First-principles data

Formula & Symmetry & Case & Method & Result \\
\hline
gadolinium nickel silicide (GdNi4Si) & Cmmm, No. 65 & - & DFT-r2SCAN & elastic constant C11 250 GPa; elastic constant C12 102 GPa; elastic constant C13 115 GPa; elastic constant C22 275 GPa; elastic constant C23 119 GPa; elastic constant C33 310 GPa \\
praseodymium oxide bromide & P4/nmm, No. 129 & at 600 kelvin & r²SCAN+rVV10 & κ_ph ∥ a 3.7 W m⁻¹ K⁻¹; lattice thermal conductivity along [010] 3.7 W m⁻¹ K⁻¹; κ_L along c 1.0 W m⁻¹ K⁻¹ \\
O12P3SnTi2 & R-3c, No. 167 & - & r²SCAN+U & energy above the convex hull 24 meV per atom; density 3.46 g cm⁻³; heat of formation with spin-orbit effects included -2.653 eV per atom \\
radium europium nickel oxide (RaEu2NiO5) & Immm, No. 71 & - & r²SCAN+U & density 8.50 g cm⁻³; heat of formation with spin-orbit effects included -2.698 eV per atom \\